Computed values

* ordered Cs₀.₅Na₀.₅VCl₄ in R3̄, #148: r²SCAN+U+rVV10 saturation magnetization 0.14 T
* NiRhO4 in P2/m: r²SCAN+U saturation magnetization 0.053 T, electron spin polarisation at ε_F 8 %
* LiPu2S3 in Immm: DFT-r2SCAN saturation magnetization 0.95 T, electron spin polarisation at ε_F 100 %
* FeRu₄Ir₄ in I4/mmm, #139: DFT-r2SCAN saturation magnetization 0.18 T, electron spin polarisation at ε_F -18 %
* Pt₂RhIn in I4/mmm, #139: DFT-r2SCAN saturation magnetization 0.25 T, electron spin polarisation at ε_F -43 %
* Ce₂Ir₇ in R3̄m, #166: DFT-r2SCAN saturation magnetization 0.017 T, electron spin polarisation at ε_F 4 %
* Rh2Pd3Pt3 in Pmmm: DFT-r2SCAN saturation magnetization 0.43 T, electron spin polarisation at ε_F -26 %
* TaNi₁₅Sb₄ in P4/mmm, #123: DFT-r2SCAN saturation magnetization 0.11 T, electron spin polarisation at ε_F 6 %
* Gd(BF4)3 in P63/m: DFT-r2SCAN saturation magnetization 0.42 T
* YbFeO₄ in I4₁/amd, #141: r²SCAN+U saturation magnetization 0.31 T, electron spin polarisation at ε_F 100 %
* C₁₀H₁₀Cu₃N₄O₁₂ in P2₁/c, #14: r²SCAN+rVV10 saturation magnetization 0.033 T
* NbMn₃B₂ in P6/mmm, #191: DFT-r2SCAN saturation magnetization 1.00 T, electron spin polarisation at ε_F -16 %
* K₃Sr₂NpO₆ in C2/m, #12: r²SCAN+U saturation magnetization 0.11 T
* Mn₃NpO₆F₂ in C2/m, #12: r²SCAN+U saturation magnetization 1.10 T
* La₆MnSb₁₅ in Imm2, #44: r²SCAN+rVV10 saturation magnetization 0.068 T, electron spin polarisation at ε_F 2 %
* G-phase Zr₆Co₇Al₁₆: DFT-r2SCAN saturation magnetization 0.20 T, electron spin polarisation at ε_F -36 %